First-principles data

Cs2Pu2O7 [C2/m] | r2SCAN shifted to the HSE06 gap | refractive index at 589 nm normal to the ab plane: 2.08 | refractive index n along [010] at λ = 589 nm: 2.29 | refractive index at 589 nm for light polarized along a: 2.46
HfNd₂Rb₂S₆ [C2/m] | r2SCAN+rVV10 shifted to the HSE06 gap | refractive index at 589 nm normal to the ab plane: 2.19 | refractive index at 589 nm for light polarized along a: 2.40 | refractive index n along [010] at λ = 589 nm: 2.41
C₈H₁₈Br₄Si₂ [P-1] | r2SCAN+rVV10 shifted to the HSE06 gap | principal index of refraction at λ = 589 nm with vibration direction 44° from c: 1.72 | n (λ = 589 nm, E at 37° to b): 1.75 | refractive index at 589 nm nearly parallel to a*: 1.80
NpGaCsBr₆ [P312] | r2SCAN+rVV10 shifted to the HSE06 gap | refractive index at 589 nm (E ⊥ c): 2.87 | index of refraction for c-polarized light (589 nm): 1.88
NiS₂O₆ [R3] | r2SCAN+U+rVV10 shifted to the HSE06 gap | refractive index at 589 nm (E ⊥ c): 1.77 | index of refraction for c-polarized light (589 nm): 1.70
ScTlSeS [R3m] | r2SCAN+rVV10 shifted to the HSE06 gap | refractive index at 589 nm (E ⊥ c): 3.09 | index of refraction for c-polarized light (589 nm): 3.30
NbSrKSe₄ [P2₁/m] | r2SCAN+rVV10 shifted to the HSE06 gap | refractive index at 589 nm normal to the ab plane: 2.55 | refractive index at 589 nm for light polarized along a: 2.67 | refractive index n along [010] at λ = 589 nm: 2.70
IrNa₂KBr₆ [R3] | r2SCAN+rVV10 shifted to the HSE06 gap | refractive index at 589 nm (E ⊥ c): 1.92 | index of refraction for c-polarized light (589 nm): 1.94
NaLi₂MnCO₇P [P-1] | r2SCAN+U shifted to the HSE06 gap | n (λ = 589 nm, E at 28° to b): 1.56 | n (λ = 589 nm, E at 26° to a): 1.63 | principal index of refraction at λ = 589 nm with vibration direction 27° from c: 1.63
C₂H₃AgN₃O₄Re [P-1] | r2SCAN+rVV10 shifted to the HSE06 gap | refractive index at 589 nm nearly parallel to a*: 1.87 | n (λ = 589 nm, E at 22° to b): 1.97 | principal index of refraction at λ = 589 nm with vibration direction 22° from c: 1.99
SnAl₂SrS₆ [C2/c] | r2SCAN+rVV10 shifted to the HSE06 gap | refractive index n along [010] at λ = 589 nm: 2.55 | n (λ = 589 nm, E at 36° to a): 2.62 | principal index of refraction at λ = 589 nm with vibration direction 19° from c: 2.80
W2MoTe4Se2 [P3m1] | r2SCAN shifted to the HSE06 gap + spin-orbit coupling | refractive index at 589 nm (E ⊥ c): 4.48 | index of refraction for c-polarized light (589 nm): 3.58
CaTiS3 [Pnma] | r2SCAN shifted to the HSE06 gap | refractive index at 589 nm for light polarized along a: 4.37 | refractive index n along [010] at λ = 589 nm: 4.15 | index of refraction for c-polarized light (589 nm): 4.03
SrLi₂GeTe₄ [I-42m] | r2SCAN+rVV10 shifted to the HSE06 gap | refractive index at 589 nm (E ⊥ c): 3.06 | index of refraction for c-polarized light (589 nm): 2.93
Na₃HF₂ [Immm] | r2SCAN shifted to the HSE06 gap | refractive index at 589 nm for light polarized along a: 1.45 | refractive index n along [010] at λ = 589 nm: 1.43 | index of refraction for c-polarized light (589 nm): 1.43
C30H18F4 [P-1] | r2SCAN+rVV10 shifted to the HSE06 gap | n (λ = 589 nm, E at 17° to a): 1.73 | n (λ = 589 nm, E at 30° to b): 2.24 | principal index of refraction at λ = 589 nm with vibration direction 28° from c: 3.68